Crystal; Symmetry; Theory; Result
Zr3Fe2Cu; P4/mmm; r2SCAN meta-GGA; "unit-cell volume 97.47 Å³; number of atoms in the cell 6"
Au2Li; Fd-3m, no. 227; BLYP; "volume of the unit cell 503.7 Å³; number of atoms in the cell 24; volume per atom 20.99 Å³"
Ir2Sc7Te2; Imm2, no. 44; r2SCAN meta-GGA; unit cell volume (22 atoms) 485.8 Å³
HfZn2Si; P4/mmm; optB88-vdW; "volume of the conventional unit cell 63.23 Å³; number of atoms in the cell 4"
O1-NiO2; P-3m1; DFT-LDA; cell volume (Z = 1) 27.66 Å³
GaTi3C2; P6_3/mmc, no. 194; r2SCAN meta-GGA; cell volume V (Z = 2) 149.8 Å³
GaIn3O6; R3, no. 146; MACE-MPA-0 (machine-learned potential); volume of the unit cell (hexagonal axes, 30 atoms) 370.1 Å³
Ba2EuAs2O8; R-3m, no. 166; r2SCAN meta-GGA; "volume of the unit cell (hexagonal axes) 596.3 Å³; number of formula units Z 3; volume per atom 15.29 Å³"
TiRb2Sb2; Ibam, no. 72; r2SCAN meta-GGA; "volume of the unit cell 821.3 Å³; number of atoms in the cell 20; volume per atom 41.07 Å³"
MoPAs; C2/m, no. 12; DFT (PBEsol); "volume of the conventional unit cell 184.1 Å³; number of formula units Z 4; volume per atom 15.35 Å³"
GaAl4N2As3; I-4m2; rVV10; "unit cell volume 353.2 Å³; number of atoms in the cell 20; volume per atom 17.66 Å³"
GaIn2As3; Imm2, no. 44; DFT (PBEsol); "unit cell volume 315.5 Å³; number of atoms in the cell 12"
NbCu3BaO5; P222_1, no. 17; r2SCAN meta-GGA; "unit-cell volume 294.6 Å³; number of atoms in the cell 20"
CuMg2Mn3O8; C2/m; r2SCAN meta-GGA; cell volume (Z = 2) 294.6 Å³
antimony pentachloride; P6_3/mmc, no. 194; optB86b-vdW; "cell volume 372.6 Å³; number of atoms in the cell 12; volume per atom 31.05 Å³"
CaSrS2; P4/mmm, no. 123; PET-MAD-S 1.6 (machine-learned potential); volume of the unit cell (4 atoms) 102.2 Å³
La3MgN; Pmmm, no. 47; HSE12s; "cell volume 142.6 Å³; number of formula units Z 1; volume per atom 28.51 Å³"
Pd3Ce2Ge5; Ibam, no. 72; r2SCAN meta-GGA; "volume of the unit cell 768.0 Å³; number of formula units Z 4"
BiPbK; Pnma, no. 62; r2SCAN+rVV10; "unit-cell volume 470.8 Å³; number of formula units Z 4"
VNa2AgSe4; I-42m, no. 121; r2SCAN meta-GGA; "volume of the conventional unit cell (16 atoms) 400.1 Å³; volume per atom 25.01 Å³"
Na2SbNbO6; Fm-3m, no. 225; DFT-LDA; volume of the conventional unit cell (40 atoms) 475.9 Å³
CuCsO; Cmcm, no. 63; r2SCAN+U; volume of the conventional unit cell (Z = 4) 311.4 Å³
C18H16FNO2S2; P-1, no. 2; r2SCAN+rVV10; cell volume (Z = 2) 790.4 Å³
AgTa2F12; P-1, no. 2; r2SCAN+D3(BJ); unit cell volume (15 atoms) 215.1 Å³
Sn7Ge6Pb3; Pm, no. 6; DFT-LDA; "unit cell volume 469.8 Å³; number of formula units Z 1"
OsMn5; P1, no. 1; r2SCAN meta-GGA; "unit-cell volume 66.66 Å³; number of formula units Z 1"
MoAu2Pd2Te5; P-3, no. 147; r2SCAN+rVV10; unit cell volume (80 atoms) 1893 Å³
VScS2Se2; P3m1, no. 156; PBE+D3(BJ); conventional cell volume (6 atoms) 119.8 Å³
SnGeBi4Se8; Cm, no. 8; r2SCAN+D3(BJ); "cell volume V 785.0 Å³; number of atoms in the cell 28; volume per atom 28.04 Å³"
AlRu3Fe2; Cmmm, no. 65; r2SCAN meta-GGA; conventional cell volume (Z = 2) 156.8 Å³
In3YLa2Se4S2; P-1, no. 2; DFT (PBEsol); "unit cell volume 339.4 Å³; number of atoms in the cell 12"
LaInO3; R-3c; r2SCAN meta-GGA; unit-cell volume (hexagonal axes, 30 atoms) 422.3 Å³